erbium osmium boride (ErOsB4) (Pbam, no. 55) / r2SCAN / C44: 174 GPa / C55: 187 GPa / C66: 235 GPa
Cu4Sb (I4/m) / r2SCAN / C11: 165 GPa / C12: 90.8 GPa / C13: 105 GPa / C33: 161 GPa / C44: 44.6 GPa / C66: 10.9 GPa
magnesium manganese gallium germanide (MgMn6GaGe5) (Cm, no. 8) / r2SCAN / C44: 61.0 GPa / C55: 61.3 GPa / C66: 59.3 GPa / C15: 1.3 GPa / C25: -0.1 GPa / C35: -0.1 GPa
K2Zn(H2P2O7)2·2H2O (P-1, no. 2) / r2SCAN / C11: 68.0 GPa / C12: 10.3 GPa / C13: 6.1 GPa / C22: 55.8 GPa / C23: 16.0 GPa / C33: 54.0 GPa
Sr3In4 (Immm) / r2SCAN / C44: 30.7 GPa / C55: 17.3 GPa / C66: 29.4 GPa
barium iridium silicide (BaIr4Si4) (I4/m, no. 87) / r2SCAN / C16: -8.7 GPa
La-Co-Zn-Bi compound La2CoZnBi (P4/mmm, no. 123) / r2SCAN+rVV10 / C11: 102 GPa / C12: 47.9 GPa / C13: 33.8 GPa / C33: 167 GPa / C44: 31.3 GPa / C66: 32.2 GPa
Ge(SO4)2 (R3, no. 146) / r2SCAN / C15: -1.0 GPa
lanthanum iron palladium oxide (La2FePdO6) (C2/m, no. 12) / r2SCAN+U / C46: -25.3 GPa
PbCu2SiS4 (P3_221, no. 154) / r2SCAN / C11: 98.1 GPa / C12: 37.1 GPa / C13: 41.3 GPa / C33: 109 GPa / C44: 22.0 GPa / C14: -2.2 GPa
BaBi2S4 (Cc) / r2SCAN+rVV10 / C46: -0.8 GPa
Ir-Au-Bi compound Ir3AuBi8 (R-3, no. 148) / r2SCAN+rVV10 / C11: 126 GPa / C12: 66.3 GPa / C13: 84.7 GPa / C33: 136 GPa / C44: 30.2 GPa / C14: 8.1 GPa
strontium gold scandium selenide (SrAuScSe3) (P2_1/m, no. 11) / r2SCAN / C46: 0.8 GPa
yttrium rhodium palladium germanide (Y2RhPd3Ge4) (P-4m2, no. 115) / r2SCAN / C11: 166 GPa / C12: 101 GPa / C13: 124 GPa / C33: 169 GPa / C44: 40.1 GPa / C66: 51.6 GPa
Ru-Pd-Zn compound RuPd4Zn5 (Pmmm, no. 47) / r2SCAN / C44: 96.7 GPa / C55: 74.7 GPa / C66: 96.1 GPa
V-Ga compound V11Ga (Immm, no. 71) / r2SCAN / C44: 39.4 GPa / C55: 55.3 GPa / C66: 42.9 GPa
Zr-Co-Ni compound Zr6CoNi (Amm2, no. 38) / r2SCAN / C11: 155 GPa / C12: 86.0 GPa / C13: 89.0 GPa / C22: 180 GPa / C23: 72.0 GPa / C33: 143 GPa
Ac2SiBr2 (P-3m1, no. 164) / r2SCAN+rVV10 / C11: 67.8 GPa / C12: 23.5 GPa / C13: 18.5 GPa / C33: 21.9 GPa / C44: 16.1 GPa / C14: -1.5 GPa
rock-salt YBi (Fm-3m) / r2SCAN+rVV10 / C11: 147 GPa / C12: 17.5 GPa / C44: 25.5 GPa
Sc-Mg-Sn compound ScMgSn2 (I4/mmm, no. 139) / r2SCAN / C11: 82.7 GPa / C12: 53.6 GPa / C13: 45.7 GPa / C33: 120 GPa / C44: 27.2 GPa / C66: 49.3 GPa
PdTi2Se4 (C2/m) / r2SCAN / C11: 99.5 GPa / C12: 47.8 GPa / C13: 57.5 GPa / C22: 135 GPa / C23: 55.7 GPa / C33: 120 GPa
PS2 (C2, no. 5) / r2SCAN+rVV10 / C44: 1.8 GPa / C55: 2.1 GPa / C66: 14.7 GPa / C15: 0.2 GPa / C25: 0.0 GPa / C35: 0.1 GPa
calcium yttrium tantalum oxide (Ca2YTaO6) (P2_1/c, no. 14) / r2SCAN / C11: 249 GPa / C12: 117 GPa / C13: 85.5 GPa / C22: 290 GPa / C23: 84.5 GPa / C33: 271 GPa
Cs2SrP2O6 (R-3m) / r2SCAN / C11: 120 GPa / C12: 45.3 GPa / C13: 37.7 GPa / C33: 88.0 GPa / C44: 30.1 GPa / C14: -8.7 GPa
calcium scandium niobium oxide (Ca2ScNbO6) (C2/m, no. 12) / r2SCAN / C11: 298 GPa / C12: 85.1 GPa / C13: 124 GPa / C22: 290 GPa / C23: 110 GPa / C33: 301 GPa
zinc cobalt fluoride (ZnCoF5) (C2/c, no. 15) / r2SCAN+U (remark: elastically unstable) / C11: 168 GPa / C12: 30.1 GPa / C13: 62.7 GPa / C22: 162 GPa / C23: 62.7 GPa / C33: 140 GPa
C4H7LiO2 (P2_1/c, no. 14) / r2SCAN+rVV10 / C46: 2.2 GPa
cadmium iron bromide (CdFe2Br8) (C2/m, no. 12) / r2SCAN+U+rVV10 / C11: 19.6 GPa / C12: 9.1 GPa / C13: 7.1 GPa / C22: 13.9 GPa / C23: 5.7 GPa / C33: 32.4 GPa
Zr3Cu4Al2 (C2/m) / r2SCAN / C44: 71.9 GPa / C55: 45.6 GPa / C66: 54.0 GPa / C15: -13.6 GPa / C25: 6.6 GPa / C35: -11.2 GPa
NaMgPSO3·9H2O (P2_1, no. 4) / r2SCAN+rVV10 / C44: 12.7 GPa / C55: 12.1 GPa / C66: 9.8 GPa / C15: -1.5 GPa / C25: 1.8 GPa / C35: 2.4 GPa
PbV2(P2O7)2 (P-1, no. 2) / r2SCAN+U / C24: 8.1 GPa / C25: -24.7 GPa / C26: -0.3 GPa / C34: -12.6 GPa / C35: -7.4 GPa / C36: 21.5 GPa
SrCaZnSbP (Cmc2_1, no. 36) / r2SCAN+rVV10 / C11: 121 GPa / C12: 26.1 GPa / C13: 22.1 GPa / C22: 87.3 GPa / C23: 22.0 GPa / C33: 67.7 GPa